Simulation summary

compound & symmetry & case & functional & magnetic moment [μB per atom] \\
\hline
Ru4FeIr4 & I4/mmm & (110) surface, 11.3 Å film & r²SCAN & 0.34 \\
CsNaMnSe$_{3}$ (cesium sodium manganese selenide) & P2$_{1}$/m & - & r2SCAN+rVV10 & 0.50 \\
Ta$_{3}$Mn$_{8}$Mg intermetallic & P3m1 & at the lattice parameters of Ta$_{3}$Mn$_{8}$Zn & r²SCAN & 0.56 \\
MoNb$_{2}$K$_{2}$Si$_{6}$N$_{12}$ & P-62m & - & r²SCAN & 0.00 \\
BaMnOsO$_{6}$ (barium manganese osmium oxide) & P312 & (0001) plane strained biaxially by -3% & r2SCAN-L & 0.56 \\
Ti2CoGa & P4/mmm & - & r²SCAN & 0.52 \\
AgCrF$_{4}$ (silver chromium fluoride) & P2$_{1}$/c & - & r2SCAN+U & 0.50 \\
SrCa2O3 & P-3m1 & - & HSE & 0.00 \\